| Formula | Space group | System | Theory | Remark | Result |
|---|---|---|---|---|---|
| (010) In2Sr3P4 surface | Pnnm, no. 58 | top layer Sr, then P, from the bulk band edges | r²SCAN+rVV10 | - | surface electron affinity (EA) 1.96 eV |
| SrSeO4 | I4_1/a, no. 88 | - | r²SCAN+D4 | - | ε(0) 8.9 |
| CdHgTe2 | R3m, no. 160 | - | HSE06+D3 | - | computed bandgap energy 0.69 eV |
| Au3RhLa4 | Pmm2, no. 25 | - | r²SCAN | - | avg. Bader vol. (La) 23.4 Å3; avg. Bader vol. (Rh) 27.4 Å3; avg. Bader vol. (Au) 31.2 Å3 |
| Ta3BaSe6 | P6_3/mcm, no. 193 | - | r²SCAN+rVV10 | - | R(450 nm) 33 %; R(550 nm) 36 %; R(633 nm) 30 %; R(650 nm) 31 % |
| Co3NiAs12 | R-3 | - | r²SCAN | - | shear modulus of elasticity 84.5 GPa; Young modulus 204 GPa; Poisson's ratio ν 0.21; D_calc 6.75 g/cc; incompressibility K 117 GPa; A_U 0.05 |
| NiMoSi2 | Cm, no. 8 | - | MACE-MPA-0 (machine-learned potential) | - | V/N 12.8 Å^3/atom |
| ZrCu5P | P4/mmm | - | vdW-DF3-opt2 | - | density of states N(E) averaged over approximately E_F ± 0.2 eV 0.666 states/eV per atom |
| Ba2CuAgN | P4/mmm | - | r²SCAN | - | ΔH_f -0.30 eV atom⁻¹ |
| GdPaRu2 | P4/mmm | - | r²SCAN | - | Fermi-level DOS projected onto Gd 5d orbitals (per eV per Gd atom) 0.49; Fermi-level DOS projected onto Gd 4f orbitals (per eV per Gd atom) 0.035; Fermi-level DOS projected onto Pa 6d orbitals (per eV per Pa atom) 0.30; Fermi-level DOS projected onto Pa 5f orbitals (per eV per Pa atom) 0.71; Fermi-level DOS projected onto Ru 4d orbitals (per eV per Ru atom) 0.54 |
| Si0.6Zr0.4O2/InAlAs2 | - | - | r²SCAN with hybrid band edges | a learned potential made the glass; this method failed its lab check | conduction band offset (CBO, the insulator relative to the semiconductor) 2.456 eV; valence band offset (VBO, hole barrier) 3.929 eV |
| α-PbO | - | point defect S_O, in the growth that favours it most | r²SCAN+rVV10 with HSE06 band edges | further charges may be stable | defect formation energy at mid-gap 1.51 eV |
| MnNaI3 | P2_1/m, no. 11 | - | r²SCAN+U+rVV10 | - | n-type DOS effective mass 3.6 m_e; conduction band effective density of states N_c at 300 K 1.7e+20 per cm³; separation between the lowest conduction band and the next one of the same spin 0.17 eV; m_h* 4.2 m_e; hole DOS mass m_dh 8.8 m_e; effective density of states in the valence band at 300 K 6.5e+20 per cm³ |
| MnDy2BaO5 | Pnma, no. 62 | - | r²SCAN+U | - | hole mass along the b-axis 1.9 m_e; hole effective mass along the c axis 44 m_e |
| PtMn3 | Pm-3m, no. 221 | - | optB86b-vdW | - | V/N 11.8 Å^3/atom |
| junction between AlGaSb (Al content 87.5%) and InAsP (P content 25%), coherently strained to (001)-oriented GaSb | - | - | HSE06 + SOC | - | conduction band offset ΔE_c (positive if lower in the first layer) -1.253 eV; valence band offset ΔE_v (positive if lower in the second layer) 0.295 eV; computed energy gap of the first layer 1.394 eV; computed energy gap of the second layer 0.435 eV |
| (100) NiSe surface | P4_2/mnm, no. 136 | 9.6 Å film | HSE | doubtful: it includes the strain energy of another functional's geometry | surface formation energy 0.43 J/m2 |
| VAl2O5 | Cmcm, no. 63 | - | HSE | - | high-frequency dielectric constant ε_∞ 3.91; optical index n 1.98; refractive index anisotropy (Δn) 0.115; reflectance in the transparent region below the gap 0.108; α_e 9.45 Å³ per formula unit |
| AlMn4Ti5 | P4/m, no. 83 | double counting: fixed, bands: pbesol, kelvin: 600 | PBEsol+DMFT at 600 K with a fixed double counting, paramagnetic | - | DMFT gap in the paramagnetic phase 0.0 eV; mass enhancement m*/m from DFT+DMFT 1.38; γ per formula unit (DMFT) 39.7 mJ/(mol K²); largest screened local moment along one axis from paramagnetic DMFT 0.45 μ_B; maximum root-mean-square z component of the instantaneous local moment in DMFT 1.96 μ_B |
| CuHg2GaTe3S | P1 | - | GAM | - | alloy formation enthalpy from the I-4 parent compounds CuHg2GaTe4 and CuHg2GaS4 16.00 meV/atom |
| NiIrMnV | Pmmm, no. 47 | +2% uniaxial strain along [100] | MACE-MPA-0 (machine-learned potential) | without LO-TO splitting | highest-frequency Γ mode without LO–TO splitting 251 cm⁻¹ |
| CrCoRbF6 | C2/m, no. 12 | - | r²SCAN+U | - | compression modulus 51 GPa |
| tetragonal AgInS2(110)/tetragonal CuInSe2(110) heterostructure, coincidence cell 2 | - | - | r²SCAN+rVV10 with dielectric-dependent hybrid r²SCAN band edges | not checked against measurements | valence band offset ΔE_v (positive if lower in the substrate) -0.77 eV; conduction band offset ΔE_c (positive if lower in the substrate) 0.21 eV |
| (71-2) Al13Os4 surface | C2/m, no. 12 | top layer Al13Os4, then Al13Os4 | r²SCAN | - | vacuum work function 4.58 eV |
| ScMn2Na3Se6 | C2/m, no. 12 | - | HSE | - | computed bandgap energy 0.00 eV |
| Al2Sr2O5 | Immm, no. 71 | - | r²SCAN | - | computed bandgap energy 2.79 eV |
| CuAg5In2 | P4/mmm | (113) surface | r²SCAN | - | surface formation energy 0.80 J/m2 |
| RuUH5 | Immm, no. 71 | - | r²SCAN | - | 6d orbital population per U atom (occupied states) 2.1; barycentre of the filled part of the U 6d band referenced to the Fermi energy -4.81 eV; 5f orbital population per U atom (occupied states) 3.0; barycentre of the filled part of the U 5f band referenced to the Fermi energy -0.60 eV; 4d orbital population per Ru atom (occupied states) 7.3; barycentre of the filled part of the Ru 4d band referenced to the Fermi energy -2.88 eV |
| CsRbH2Po2 | Amm2 | - | r²SCAN | - | V/N 36.0 Å^3/atom |
| Ca4PBiBr2 | P2/m | - | r²SCAN+SOC | doubtful | conduction-band effective mass 0.40 m_e |
| SnAuAgBaSe4 | C2, no. 5 | - | r²SCAN+rVV10 | - | energy separation between the two highest valence bands 1.53 eV |
| La3TiBi5 | P63/mcm | - | r²SCAN+rVV10 | - | ΔH_f -0.97 eV atom⁻¹ |